Simulation summary

formula; space group; system; method; remark; formation energy (EF = Eg/2) [eV]
SrCaTeSe; R3m, rhombohedral; calcium-on-strontium antisite defect, Δμ at the growth limit of lowest defect ΔHf; r2SCAN+rVV10 with HSE06 band edges; -; -0.02
In3AlAs4; P-43m; O on As's site, in the growth that favours it most; r2SCAN+rVV10 with HSE06 band edges; further charges may be stable; 3.22
Al2BiSb; I-42d, tetragonal; silicon dopant on an aluminum site, Δμ at the growth limit of lowest defect ΔHf; r2SCAN+rVV10 with HSE06 band edges; further charges may be stable; 1.24
TiSnO3; P21/m, monoclinic; chlorine dopant on an oxygen site, at (0.81, 0.25, 0.33), Wyckoff 2e, for the growth condition that minimizes the defect's E_f; r2SCAN+rVV10 with HSE06 band edges; -; 1.18
Ga7AlSb8; F-43m, cubic; antimony-on-aluminum antisite defect, Δμ at the growth limit of lowest defect ΔHf; r2SCAN+rVV10 with HSE06 band edges; further charges may be stable; 1.53
LiTaO2; P63/mmc, hexagonal; hydrogen at an interstitial site, Δμ at the growth limit of lowest defect ΔHf; r2SCAN with HSE06 band edges; further charges may be stable; 2.78
cubic Y2O3; -; oxygen self-interstitial, Δμ at the growth limit of lowest defect ΔHf; r2SCAN with HSE06 band edges; -; 0.27
RbAg3S2; C2/m, monoclinic; nitrogen dopant on a sulfur site, Wyckoff 4i, x = 0.48, y = 0, z = 0.77, growth conditions giving the defect its lowest formation energy; r2SCAN with HSE06 band edges; -; 4.33
WSeS; P-6m2, hexagonal; nitrogen dopant on a sulfur site, Δμ at the growth limit of lowest defect ΔHf; r2SCAN+rVV10 with HSE06 band edges; further charges may be stable; 1.16
BaGeTeO6; P312; Cr on Te's site, in the growth that favours it most; r2SCAN with HSE06 band edges; -; 2.59
AlICl6; P21, monoclinic; selenium dopant on a chlorine site, 2a site (0.31, 0.71, 0.47), in equilibrium with the host's decomposition products; r2SCAN+rVV10 with HSE06 band edges; further charges may be stable; 2.82
ZnSc2O4; Fd-3m; interstitial O, in the growth that favours it most; r2SCAN with HSE06 band edges; further charges may be stable; 2.95